First-principles data

According to PBEsol, hexagonal TiZrSi (space group P-62m, hexagonal) has a unit-cell volume (9 atoms) of 154.5 Å³.
According to r2SCAN, hexagonal CuWSi2 (space group P6_3/mmc, hexagonal) has a unit-cell volume (8 atoms) of 116.7 Å³.
At the PBEsol level, tetragonal Cu4Ni3 (space group I4/mmm, tetragonal) shows a unit-cell volume (Z = 2) of 152.3 Å³ and a volume per atom of 10.88 Å³.
At the r2SCAN+rVV10 level, trigonal NiTe (space group P-3m1, trigonal) shows a unit-cell volume of 87.80 Å³ and a number of atoms in the cell of 4.
According to r2SCAN, TiSnO3 (space group I4/m) has a unit-cell volume (Z = 8) of 575.6 Å³.
According to rev-vdW-DF2, Ge2ScSbTe5 (space group R3m) has a unit-cell volume (hexagonal axes, 27 atoms) of 809.2 Å³ and a volume per atom of 29.97 Å³.
According to r2SCAN, cubic Pd3YbB (space group Pm-3m, cubic) has a unit-cell volume (5 atoms) of 78.07 Å³.
According to r2SCAN, CuZnGaS3 (space group P21) has a unit-cell volume of 454.3 Å³ and a number of formula units Z of 4.
At the PBEsol level, tetragonal SnSiGe2 (space group P-4m2, tetragonal) shows a unit-cell volume of 98.50 Å³ and a number of formula units Z of 1.
At the r2SCAN level, monoclinic IrCa3O5 (space group C2/c, monoclinic) shows a unit-cell volume of 484.9 Å³, a number of atoms in the cell of 36 and a volume per atom of 13.47 Å³.
According to PBEsol, orthorhombic RhIrLa (space group Imma, orthorhombic) has a unit-cell volume (12 atoms) of 220.3 Å³ and a volume per atom of 18.36 Å³.
According to r2SCAN, cubic VNaCs2Cl6 (space group Fm-3m, cubic) has a unit-cell volume of 1102 Å³, a number of formula units Z of 4 and a volume per atom of 27.56 Å³.
According to r2SCAN, monoclinic MnCo2CaO6 (space group Cm, monoclinic) has a unit-cell volume of 226.4 Å³, a number of formula units Z of 2 and a volume per atom of 11.32 Å³.
According to r2SCAN, tetragonal Os2Fe4Ti3Si3 (space group I4/mmm, tetragonal) has a unit-cell volume of 289.9 Å³ and a number of atoms in the cell of 24.
According to r2SCAN, orthorhombic Sn2SiGeSe8 (space group Pmmm, orthorhombic) has a unit-cell volume of 305.0 Å³ and a number of formula units Z of 1.
At the vdW-DF3-opt2 level, rhombohedral BiB4N4 (space group R-3m, rhombohedral) shows a unit-cell volume (hexagonal axes) of 707.9 Å³ and a number of formula units Z of 6.
According to r2SCAN+rVV10, orthorhombic LuTe3 (space group Cmcm, orthorhombic) has a unit-cell volume (Z = 4) of 465.4 Å³ and a volume per atom of 29.09 Å³.
At the rigid-ion Morse (force field) level, ilmenite-type MgSiO3 shows a unit-cell volume (hexagonal axes) of 277.7 Å³ and a number of atoms in the cell of 30.
At the r2SCAN level, CsRb3Na2As2 (space group P3m1) shows a unit-cell volume (8 atoms) of 297.3 Å³ and a volume per atom of 37.16 Å³.
According to r2SCAN, tetragonal PtPdV2 (space group P4/mmm, tetragonal) has a unit-cell volume of 56.84 Å³ and a number of formula units Z of 1.
According to HISS, orthorhombic CoIr (space group Fddd, orthorhombic) has a unit-cell volume of 213.8 Å³ and a number of formula units Z of 8.
At the HSE06 level, CaSn2S3 (space group P-3m1) shows a unit-cell volume (Z = 1) of 146.7 Å³.
At the SevenNet-l3i5 (machine-learned potential) level, hexagonal AlPb3 (space group P-6m2, hexagonal) shows a unit-cell volume (4 atoms) of 116.3 Å³ and a volume per atom of 29.08 Å³.
At the r2SCAN level, orthorhombic Fe3CeB2 (space group Cmmm, orthorhombic) shows a unit-cell volume (Z = 2) of 138.5 Å³ and a volume per atom of 11.54 Å³.